DFT results

Ac2MnNpO8 (P-1) by r²SCAN -> magnetic moment 0.00 μB per formula unit
IrF4 (Fdd2) by optB86b-vdW -> magnetic moment 1.0 μB per formula unit
Mn4GaAlC2 (P-6m2) by r²SCAN -> magnetic moment 0.00 μB per formula unit
Li2MgSe2 (P-3m1) by r2SCAN+rVV10 -> magnetic moment 0.00 μB per formula unit
Ca2PbTiO6 (Pmn21) by GGA-PBEsol -> magnetic moment 0.00 μB per formula unit
Na5TeO6 (C2/m) by r²SCAN -> magnetic moment 1.00 μB per formula unit
TiWO5 (P-1) by r2SCAN+rVV10 -> magnetic moment 0.00 μB per formula unit
Ce2AuP2O (P-1) by r²SCAN -> magnetic moment 2.00 μB per formula unit
Pb2PuO4 (P4/nmm) by r2SCAN+rVV10 -> magnetic moment 0.00 μB per formula unit
Mn7OF18 (P-1) by r2SCAN+U+rVV10 -> magnetic moment 0.00 μB per formula unit
BaVO2(PO4) (P21/c) by r²SCAN -> magnetic moment 0.00 μB per formula unit
Ba2NiC2 (P-3m1) by r²SCAN -> magnetic moment 1.18 μB per formula unit
SrMg9Cu3 (C2/m) by r²SCAN -> magnetic moment 0.00 μB per formula unit
Rb2ReF7 (C2/c) by r²SCAN -> magnetic moment 0.00 μB per formula unit
FeTe2O5Br (P21/c) by r2SCAN+U+rVV10 (remark: in its own antiferromagnetic order) -> magnetic moment 0.00 μB per formula unit
SnSb2 (P-3m1) by r2SCAN+rVV10 -> magnetic moment 0.00 μB per formula unit
GaSbO4 (P2/c) by r²SCAN -> magnetic moment 0.00 μB per formula unit
TiPtAu2 (P4/mmm) by r²SCAN (remark: doubtful: two programs disagree under PBEsol; another spin order may be lower) -> magnetic moment 1.58 μB per formula unit
RbGaH2 (Cmcm) by r²SCAN -> magnetic moment 0.00 μB per formula unit
CaCN2 (Pnma) by r²SCAN -> magnetic moment 0.00 μB per formula unit
CaGa2SnAs4 (I-42m) by r2SCAN+rVV10 -> magnetic moment 0.00 μB per formula unit
TlAlO3 (Pnma) by HSE -> magnetic moment 0.00 μB per formula unit
ScPdAs (P63mc) by r2SCAN+rVV10 -> magnetic moment 0.00 μB per formula unit
NaCdAs (Pnma) by r²SCAN -> magnetic moment 0.00 μB per formula unit